{"compound": "Ir3CoNb2", "space_group": "R-3m, rhombohedral", "method": "r²SCAN", "remark": "doubtful", "unit cell volume (hexagonal axes, Z = 3) [Å³]": 273.3}
{"compound": "GaAgKCsF6", "space_group": "F-43m, cubic", "method": "SevenNet-0 (machine-learned potential)", "unit cell volume (40 atoms) [Å³]": 689.0, "volume per atom [Å³]": 17.22}
{"compound": "silicon monosulfide", "space_group": "Cmc2_1, orthorhombic", "method": "rVV10", "unit-cell volume [Å³]": 178.7, "number of atoms in the cell": 8}
{"compound": "ZnMg3Ca2", "space_group": "R-3m, rhombohedral", "method": "r²SCAN", "cell volume V (hexagonal axes) [Å³]": 465.8, "number of formula units Z": 3, "volume per atom [Å³]": 25.88}
{"compound": "scandium monotelluride", "space_group": "P6_3/mmc, hexagonal", "method": "SevenNet-l3i5 (machine-learned potential)", "cell volume [Å³]": 204.7, "number of formula units Z": 4, "volume per atom [Å³]": 25.58}
{"compound": "HfBa4O6", "space_group": "R-3c, rhombohedral", "method": "r²SCAN", "cell volume V (hexagonal axes) [Å³]": 1207, "number of formula units Z": 6}
{"compound": "Ni4YGe", "space_group": "Cmmm, orthorhombic", "method": "HSE", "conventional cell volume [Å³]": 165.1, "number of atoms in the cell": 12}
{"compound": "Mo2Tl3Rb2I11", "space_group": "Cm, monoclinic", "method": "r²SCAN", "unit cell volume [Å³]": 1521, "number of atoms in the cell": 36, "volume per atom [Å³]": 42.26}
{"compound": "ordered GaAs0.5Sb0.5", "space_group": "P3m1, trigonal", "method": "r²SCAN+rVV10", "volume of the conventional unit cell [Å³]": 203.7, "number of atoms in the cell": 8}
{"compound": "Zn2LaCa", "space_group": "Fm-3m, cubic", "method": "r²SCAN", "cell volume V (16 atoms) [Å³]": 406.9}
{"compound": "RuBiO3", "space_group": "Pm-3m", "method": "r²SCAN", "volume of the conventional unit cell (Z = 1) [Å³]": 61.73}
{"compound": "Ga5Zn3", "space_group": "R-3m, rhombohedral", "method": "WC", "unit cell volume (hexagonal axes) [Å³]": 401.4, "number of atoms in the cell": 24, "volume per atom [Å³]": 16.72}
{"compound": "LiCsS", "space_group": "P-6m2, hexagonal", "method": "GGA-PBEsol", "unit cell volume [Å³]": 79.28, "number of atoms in the cell": 3}
{"compound": "Mn2LiGe", "space_group": "F-43m, cubic", "method": "GGA-PBE", "unit-cell volume [Å³]": 201.8, "number of formula units Z": 4}
{"compound": "Co2FeScSb2", "space_group": "Pmn2_1, orthorhombic", "method": "r²SCAN", "conventional cell volume [Å³]": 207.1, "number of formula units Z": 2}
{"compound": "GeSi3O8", "space_group": "C2, monoclinic", "method": "SevenNet-l3i5+D3(BJ) (machine-learned potential)", "conventional cell volume [Å³]": 337.3, "number of formula units Z": 2, "volume per atom [Å³]": 14.06}
{"compound": "Ag2In", "space_group": "R3m", "method": "LDA", "conventional cell volume (hexagonal axes, Z = 3) [Å³]": 161.9}
{"compound": "BiAgO2", "space_group": "R-3m, rhombohedral", "method": "HSE", "unit cell volume (hexagonal axes, Z = 3) [Å³]": 220.8}
{"compound": "NaRhSn", "space_group": "Pnma", "method": "GGA-PBEsol", "volume of the conventional unit cell (12 atoms) [Å³]": 245.5}
{"compound": "titania", "space_group": "P6_222, hexagonal", "method": "GGA-PBEsol", "unit cell volume (9 atoms) [Å³]": 177.4, "volume per atom [Å³]": 19.71}
{"compound": "ScTaO4", "space_group": "Cmc21", "method": "MACE-MPA-0+D3(BJ) (machine-learned potential)", "unit cell volume [Å³]": 306.4, "number of formula units Z": 4}
{"compound": "Hg4SrS5", "space_group": "R-3m, rhombohedral", "method": "GGA-PBEsol", "unit cell volume (hexagonal axes) [Å³]": 648.1, "number of atoms in the cell": 30}
{"compound": "NiAs-type chromium antimonide", "space_group": "P6_3/mmc, hexagonal", "method": "GGA-PBE", "unit cell volume [Å³]": 82.38, "number of formula units Z": 2, "volume per atom [Å³]": 20.59}
{"compound": "Co4MnTi3", "space_group": "Im-3m, cubic", "method": "GGA-PBEsol", "unit cell volume [Å³]": 196.0, "number of atoms in the cell": 16}